Calculated properties

We ran r²SCAN+U on Ba6ZnMn2Cl6F12 (P-3) and found that its average QTAIM charge of Ba is 1.70 e, its average QTAIM charge of Zn is 1.23 e, its average QTAIM charge of Mn is 1.63 e, its average QTAIM charge of Cl is -0.75 e and its average QTAIM charge of F is -0.85 e.
We ran r²SCAN on Sr2NiScPO3 (P4/nmm) and found that its plasma energy is 2.93 eV, its vF,rms is 5.40 ×10⁵ m/s, its ρλ is 31.3 ×10⁻¹⁶ Ω m², its minimum unscreened plasma frequency is 0.04 eV, its maximum plasma energy ħω_p is 3.59 eV and its resistivity scaling figure of merit ρλ for the best axis is 20.9 ×10⁻¹⁶ Ω m².
When AlTiSbO6 (P42nm) (temperature: 300) is calculated with Boltzmann equation in PET-MAD, on a structure that the potential relaxed and DFT didn't, the isotropic average of the lattice thermal conductivity κl at 300 K from MLP-based BTE calculations is 14.98 W/m-K, the largest eigenvalue of the κl tensor at 300 K (MLIP + BTE) is 16.28 W/m-K, the smallest principal value of the MLIP-based BTE lattice thermal conductivity tensor at 300 K is 14.33 W/m-K, the anisotropy factor κ_lat(max)/κ_lat(min) at T = 300 K from the BTE with MLIP force constants is 1.14, the direction-averaged LTC in the isotopically pure limit at 300 K (MLP-based phonon BTE) is 15.07 W/m-K and the mean ratio of phonon linewidth to phonon frequency at 300 K from the Boltzmann equation with MLIP force constants is 1.32 %.
We ran r²SCAN+rVV10 on Ag4ZrSe4 (I-42m) and found that its pressure derivative of the highest mode frequency is 6.1 cm-1/GPa, its mode Grüneisen parameter of the highest-frequency phonon is 1.11, its minimum mode Grüneisen parameter for frequencies at or above 50 cm-1 is 0.4 and its K0 is 49 GPa.
When Tl2Cr2USe6 (C2/m) is calculated with r²SCAN+rVV10, the average QTAIM charge of Tl is 0.59 e, the average QTAIM charge of Cr is 1.24 e, the average QTAIM charge of U is 1.95 e and the average QTAIM charge of Se is -0.94 e.
When V3Ga (Pm-3n) (on the lattice of Nb3Ga) is calculated with HSE, the magnetization M is 1.0 μ_B/atom.
We ran r²SCAN on Gd2Si2O7 (P-1) and found that its Gd a-axis RMS displacement at 298 K is 0.076 Å, its rms vibrational amplitude of Gd in the b direction at 298 K is 0.076 Å, its square root of the c-axis mean-square displacement (MSD) of Gd at 298 K is 0.073 Å, its Si a-axis RMS displacement at 298 K is 0.064 Å, its rms vibrational amplitude of Si in the b direction at 298 K is 0.064 Å and its square root of the c-axis mean-square displacement (MSD) of Si at 298 K is 0.068 Å.
We ran DD-RSH-CAM on La on Ga's site in La2GaN3 (C2/c) and found that its (+/0) thermodynamic transition level above the valence band edge is 0.76 eV and its (+/0) thermodynamic transition level below the conduction band edge is 1.95 eV.
We ran vdW-DF-cx on GeSe2 (P63mc) ((0001) in-plane biaxial strain of -4.5%) and found that its lowest zone-centre optic mode frequency (negative when imaginary) is 22.35 cm-1.
We ran HSE on RhPtAg (P2/m) (1:1 superlattice) and found that its cell volume per atom is 15 Å³ per atom.
We ran HSE on Be2Ag4SiGeS8 (Amm2) and found that its calculated Eg (direct) is 2.101 eV.
We ran r²SCAN on V4C2P (Cmcm) and found that its density of states at the Fermi energy is 0.62 per eV per atom.
We ran r²SCAN+rVV10 on Sr2Pd2Sb3 (Cmcm) and found that its intensity reflection coefficient at 450 nm is 38 %, its intensity reflection coefficient at 550 nm is 46 %, its intensity reflection coefficient at 633 nm is 48 % and its intensity reflection coefficient at 650 nm is 48 %.
We ran r²SCAN+rVV10 on Cs2KInAs2 (Ibam) and found that its Cs 5p PDOS per atom integrated over occupied states is 5.9, its occupied Cs 5p band centre relative to the VBM is -9.54 eV, its K 3p PDOS per atom integrated over occupied states is 6.0, its occupied K 3p band centre relative to the VBM is -14.49 eV, its In 5s PDOS per atom integrated over occupied states is 1.1 and its occupied In 5s band centre relative to the VBM is -5.12 eV.
We ran r²SCAN+SOC on conduction electrons in Y2(SO4)3 (R-3c) (remark: The electrons are so heavy that they may hop rather than move in bands, which the calculation assumes) and found that its thermopower S with 1e+18 carriers/cm³ at 600 K is -815 uV/K, its thermopower S with 1e+19 carriers/cm³ at 600 K is -617 uV/K, its thermopower S with 1e+20 carriers/cm³ at 600 K is -419 uV/K and its thermopower S with 1e+21 carriers/cm³ at 600 K is -225 uV/K.
When K2NaSbO4 (P2/c) is calculated with HSE, the calculated smallest direct band-gap energy Eg,dir is 4.08 eV.
We ran r²SCAN shifted to the HSE06 gap on Ba3As2P4O16 (C2/c) and found that its n (λ = 589 nm, E at 3° to a) is 1.70, its refractive index (589 nm, nearly ⊥ ab plane) is 1.73 and its index of refraction for b-polarized light (589 nm) is 1.73.
We ran r²SCAN+U on cotunnite-type MnF2 and found that its second-order elastic constant C44 is 32.4 GPa, its second-order elastic constant C55 is 14.1 GPa and its second-order elastic constant C66 is 46.2 GPa.
When CuZnGe2O6 (C2/c) is calculated with r²SCAN+U, the distance between the nearest germanium and oxygen atoms is 1.73 Å, the distance between the nearest copper and oxygen atoms is 1.91 Å and the distance between the nearest zinc and oxygen atoms is 2.04 Å.
We ran r²SCAN+rVV10 on CoPdSi2 (Pmc21) and found that its DOS within ~0.2 eV of EF is 0.260 states/eV per atom.
When SrY4Ag5 (P4/mmm) is calculated with r²SCAN, the distance between the nearest yttrium and silver atoms is 3.06 Å and the distance between the nearest strontium and silver atoms is 3.40 Å.
When LaZnCu4 (F-43m) is calculated with GGA-PBEsol, the formation energy is -0.1 eV atom⁻¹.
When La4PtZn3 (P4/mmm) is calculated with r²SCAN, the spectral extent of optical hyperbolicity is 0.00 eV and the interband ε2 averaged over 800–2500 nm is 37.
We ran r²SCAN+rVV10 on SiAsPo3 (R-3) and found that its intensity reflection coefficient at 450 nm is 62 %, its intensity reflection coefficient at 550 nm is 59 %, its intensity reflection coefficient at 633 nm is 59 % and its intensity reflection coefficient at 650 nm is 59 %.